* Si substituting for Ga at the HfN(111)/GaN(0001) interface, incorporated dose: 2.85x10^14 at/cm2: DFT-HSE06 (remark: the reference site may not be converged; a lone dopant may differ; an idealized interface; the same calculation in r2SCAN failed its lab check on Si and Ge) segregation energy E_seg from the GaN interior -1.24 eV
* N replacing As at the interface between Al0.25Ga0.75As and the GaAs(001) substrate, incorporated dose: 1.56x10^14 at/cm2: DFT-r2SCAN segregation energy E_seg from the GaAs interior -0.34 eV, segregation energy E_seg from the Al0.25Ga0.75As interior -0.01 eV, impurity energy difference (Al0.25Ga0.75As bulk minus GaAs bulk) -0.33 eV, band offset shift (Al0.25Ga0.75As − GaAs) 0.05 eV